[r2SCAN] skutterudite Ir₂Sn₃Se₃ (R3̄): unit-cell volume (hexagonal axes) = 2203 Å³, number of formula units Z = 12, volume per atom = 22.95 Å³
[r²SCAN+rVV10] B₄As₂Cl₄ (Fdd2): conventional cell volume = 1810 Å³, number of formula units Z = 8
[r2SCAN] V3Mo (Cmcm): unit cell volume = 220.7 Å³, number of formula units Z = 4, volume per atom = 13.80 Å³
[PET-OMAD-S (machine-learned potential)] InAl5N6 (Cm): unit cell volume = 269.5 Å³, number of formula units Z = 2
[HSE06] Na3ZnSn(PO4)3 (Cc): conventional cell volume = 1014 Å³, number of atoms in the cell = 80, volume per atom = 12.68 Å³
[r²SCAN+rVV10] WTiMoS6 (P3m1): volume of the conventional unit cell = 165.2 Å³, number of atoms in the cell = 9
[r²SCAN+rVV10] Pb₂MgS₂Se (Immm): conventional cell volume = 289.3 Å³, number of formula units Z = 2, volume per atom = 24.11 Å³
[r2SCAN] Ta₂Zr₂Ca₃N₈ (C2/m): volume of the unit cell (Z = 2) = 406.5 Å³, volume per atom = 13.55 Å³
[r²SCAN+rVV10] Zn4S2SeTe (I-42m): unit cell volume (16 atoms) = 354.2 Å³
[r2SCAN] Fe₆LiGe₅ (R3̄m): cell volume V (hexagonal axes, 72 atoms) = 964.8 Å³, volume per atom = 13.40 Å³
[PBEsol] Cd₃Pb₂SeTe₄ (Immm): cell volume V = 572.0 Å³, number of atoms in the cell = 20, volume per atom = 28.60 Å³
[r²SCAN+rVV10] InAuLa₂Te₅ (Cmc2₁): unit cell volume = 1151 Å³, number of formula units Z = 4
[PET-OMAD-S (machine-learned potential)] ordered ZnSnP₀.₅Sb₀.₅Bi (P1): conventional cell volume (8 atoms) = 237.8 Å³
[PBEsol] MnNiSe2 (R-3m) (remark: doubtful): cell volume (hexagonal axes, 12 atoms) = 196.7 Å³
[r²SCAN+U] FeNa₆F₈ (Immm): unit cell volume (30 atoms) = 388.8 Å³, volume per atom = 12.96 Å³
[r²SCAN+rVV10] FrK5Cl6 (C2/m): unit-cell volume (24 atoms) = 784.1 Å³
[r2SCAN] InSc₃O (Pm3̄m): unit-cell volume = 87.15 Å³, number of formula units Z = 1, volume per atom = 17.43 Å³
[PBEsol] YbB₆ (Pm3̄m): volume of the conventional unit cell (Z = 1) = 68.74 Å³
[r2SCAN] ZnMg₃S₂Te₂ (Pmm2): cell volume = 213.7 Å³, number of formula units Z = 1
[SevenNet-l3i5 (machine-learned potential)] CuTaTi (P4/nmm): cell volume V (Z = 2) = 95.55 Å³
[r²SCAN+rVV10] MnAgCsSe₂ (I4̄m2): cell volume V = 270.3 Å³, number of formula units Z = 2, volume per atom = 27.03 Å³
[MACE-MPA-0 (machine-learned potential)] NiCo₃SiGe (Pm): unit-cell volume = 133.7 Å³, number of formula units Z = 2
[HSE06] ZnCuAgGeTe₄ (I4̄): cell volume = 465.9 Å³, number of formula units Z = 2
[PBE] PbSn (I-4m2): unit cell volume = 123.6 Å³, number of atoms in the cell = 4